We ran HSE06+BSE on SrIn2SnO6 (R3) and found that its refractive index at 589 nm with excitons is 2.116.
We ran G0W0+BSE on rhombohedral Mg2SSe (R-3m, #166) (under biaxial strain of +1% in the (0001) plane) and found that its refractive index at 589 nm with excitons is 2.571.
We ran HSE06+BSE on normal spinel Mg2SnO4 (Fd-3m) and found that its refractive index at 589 nm with excitons is 1.950.